First-principles data

orthorhombic CaYPtGa intermetallic (space group Amm2) / r2SCAN / zz component of the Ga electric-field-gradient tensor in its principal axis system -6.73 ×10²¹ V/m² / EFG asymmetry (Ga) 0.79 / absolute value of the nuclear quadrupole coupling constant of gallium 27.8 MHz / highest zero-field quadrupole resonance frequency of the Ga nuclei 15.3 MHz
cubic magnesium cadmium sulfide MgCd3S4 (space group P-43m) / r²SCANh / magnetic moment per atom 0.00 μ_B/atom
ε-GaSe (0001) grown on MoO3 (100) / r²SCAN+rVV10 / work of separation 0.179 J/m² / shortest nearest-neighbour distance across the interface 3.17 Å / dipole potential step across the interface -1.25 eV
orthorhombic barium terbium oxide BaTb2O4 (space group Cmcm) / r2SCAN / average volume per atom 16.0 Å3/atom
HfGa2 (space group Cmcm) / HSE06 / enthalpy of formation -0.42 eV per atom
tetragonal Rh2InAl intermetallic (space group P4/mmm) / r2SCAN / calculated VBM–CBM gap 0.00 eV
MgBe4Se5 (space group I-4), (132) surface / r²SCAN+rVV10 / E_surf 0.65 J/m²
KSrN4 (space group I41/amd), (110) surface / r²SCAN+rVV10 / vacuum work function 2.01 eV
orthorhombic In4N3As (space group Pmm2) / LDA / electronic density of states near the Fermi level (within about 0.2 eV) 0.108 states/eV per atom
C6H5K2NaO7 (space group P-1) / r²SCAN+rVV10 shifted to the HSE06 gap / refractive index at 589 nm at 37° to the c axis 1.53 / refractive index at 589 nm in a direction 28° from the b axis 1.58 / index of refraction at 11° to the a-axis for a wavelength of 589 nm 1.67
α-Mg2C3, n-type carriers / HSE06 + spin-orbit coupling / Seebeck coefficient at 300 K and a carrier concentration of 1e+18 cm⁻³ -483 uV/K / Seebeck coefficient at 300 K and a carrier concentration of 1e+19 cm⁻³ -287 uV/K / Seebeck coefficient at 300 K and a carrier concentration of 1e+20 cm⁻³ -116 uV/K / Seebeck coefficient at 300 K and a carrier concentration of 1e+21 cm⁻³ -28 uV/K
orthorhombic strontium tin nitride Sr2SnN (space group Cmcm) / r²SCAN+rVV10 / average volume per atom 25.2 Å3/atom
CaLaPS (space group R3m) / r²SCAN+rVV10 / electron occupation of the 5d subshell per lanthanum atom 1.9 / electron occupation of the 4f subshell per lanthanum atom 0.2 / DOS-weighted average of E − E_VBM over occupied La 4f states -1.00 eV / electron occupation of the 3p subshell per phosphorus atom 4.3 / DOS-weighted average of E − E_VBM over occupied P 3p states -0.80 eV / electron occupation of the 3p subshell per sulfur atom 5.0
Mn2ZrF8 (space group I-4) / r²SCAN+U / magnetic moment per atom 0.00 μ_B/atom
monoclinic HfO2 (space group P21/c), substitutional S impurity at the O site complexed with a substitutional F impurity at the O site / PBE0 (remark: F_O–S_O(+7) is lower with its parts further apart; F_O–S_O(+7) may not be converged; F_O–S_O(+5) may not be converged; a level of F_O–S_O may be missing) / charge-state transition level (7+/5+) referenced to the VBM 1.15 eV
monoclinic Ba5Ag2Au intermetallic (space group C2/c) / r2SCAN / nearest-neighbour bond length d(Ba–Au) 3.19 Å / nearest-neighbour bond length d(Ba–Ag) 3.45 Å
Tl2Cu2MnBr6 (space group C2/m) / r²SCAN+U+rVV10 / average volume per atom 27.9 Å3/atom
CaLaIrCu (space group P3m1) / HSE03+SOC / electronic density of states near the Fermi level (within about 0.2 eV) 0.568 states/eV per atom / mean carrier speed at the Fermi energy 4.219 10⁵ m/s
ZrGe (001)/GeSe (100) Schottky contact / r²SCAN+rVV10 with HSE06 band edges (remark: this method failed a lab check: a barrier's change between two metals on one substrate) / n-type barrier height 0.37 eV / p-type barrier height 0.97 eV
monoclinic YCuTeS (space group P21/c), substitutional Tb impurity at the Y site, growth conditions most conducive to defect formation / r²SCAN with HSE06 band edges / ΔHf (EF = E_VBM + Eg/2) -0.02 eV
monoclinic La8PdGa2 intermetallic (space group C2/m) / r2SCAN / L* value 84 / CIE 1976 a* coordinate -1 / CIELAB b* 2 / metric chroma C*ab 2
hexagonal yttrium cobalt aluminum sulfide Y3CoAlS7 (space group P63) / r2SCAN / zz component of the Al electric-field-gradient tensor in its principal axis system -0.24 ×10²¹ V/m² / EFG asymmetry (Al) 0.00 / absolute value of the nuclear quadrupole coupling constant of aluminum 0.857 MHz / highest zero-field quadrupole resonance frequency of the Al nuclei 0.257 MHz
cubic VMnRuZn intermetallic (space group F-43m) / r2SCAN / unscreened plasma energy of the conduction electrons 3.76 eV / lowest plasmon excitation energy 15.51 eV / solar absorptivity of the opaque material 43 % / luminous transmittance of a 10 nm thick film 20 % / avg. Im ε_inter for λ from 800 to 2500 nm 37
V2CrMn3 (space group P4/mmm) / r2SCAN / compression modulus 93 GPa